Calculated properties

[r2SCAN+rVV10] bcc Ta(100) deposited on cubic RuSi(100), coincidence cell 2 (remark: this method failed a lab check: work of separation): work of separation = 5.03 J/m2
[r2SCAN+rVV10] marcasite-type NiSb2(110) deposited on cubic ZnGa2O4(110) (remark: this method failed a lab check: work of separation): work of separation = 1.09 J/m2